First-principles data

SnMnSrBaO6 [P3m1] | GGA-PBE | unit cell volume (10 atoms) 152.9 Å³ | volume per atom 15.29 Å³